Simulation summary

Crystal & Symmetry & Method & Result \\
\hline
Fe$_{2}$Rh$_{6}$Pt & C2/m & r2SCAN & electrons per atom (filled shells, Fe 3d) 6.4; band centre from the Fermi level (filled shells, Fe 3d) -3.67 eV; electrons per atom (filled shells, Rh 4d) 8.2; band centre from the Fermi level (filled shells, Rh 4d) -2.94 eV; electrons per atom (filled shells, Pt 5d) 8.9; band centre from the Fermi level (filled shells, Pt 5d) -4.07 eV \\
NiRh$_{6}$Ga & C2/m & r2SCAN & electrons per atom (filled shells, Ni 3d) 8.7; band centre from the Fermi level (filled shells, Ni 3d) -2.16 eV; electrons per atom (filled shells, Rh 4d) 8.2; band centre from the Fermi level (filled shells, Rh 4d) -3.00 eV; electrons per atom (filled shells, Ga 4s) 1.1; band centre from the Fermi level (filled shells, Ga 4s) -7.57 eV \\